- Zr2TiO3 [P-6]: r²SCAN+U total spin moment 0.00 μB per formula unit
- KCdFe2Br8 [C2/m]: r²SCAN+U+rVV10 total magnetic moment per formula unit 9.0 μB
- scheelite holmium orthovanadate: DFT-PBEsol (remark: 4f moments left out) magnetic moment 0.00 μB per formula unit
- MgLa2VO6 [R-3]: LAK magnetic moment 1.0 μB/formula unit
- La2O(CN2)2 [C2/c]: hybrid DFT (HSE06) magnetic moment 0.00 μB/formula unit
- SrTaF7 [P2_1/m]: DFT (r2SCAN) total magnetic moment per formula unit 0.00 μB
- VNiSi3 [Cmmm]: DFT (r2SCAN) (remark: another spin order may be lower) magnetic moment 1.87 μB/formula unit
- Ca3Ni3Pt2O12 [C2/m]: DFT (r2SCAN) (remark: the magnetic order is undecided) net moment 0.00 μB/formula unit
- MgHfCu4 [F-43m]: DFT (r2SCAN) total magnetic moment 0.00 μB per formula unit
- FeGe3 [Cmce]: DFT (r2SCAN) magnetic moment 0.00 μB/formula unit
- PdGa [Pnma]: DFT (r2SCAN) net moment per formula unit 0.00 μB
- BaHgGe2Se6 [P1]: r²SCAN+rVV10 magnetic moment 0.00 μB per formula unit
- Li4Mg3GeAs2 [P3m1]: DFT (r2SCAN) total spin moment per formula unit 0.00 μB
- MgAuZn2 [I4/mmm]: DFT (r2SCAN) magnetic moment per formula unit 0.00 μB
- Ag16Al15BTe8Se24 [P1]: HSEsol magnetic moment 0.00 μB/formula unit
- CrTc2O2F7 [C2/c]: hybrid DFT (HSE06) total spin moment per formula unit 0.00 μB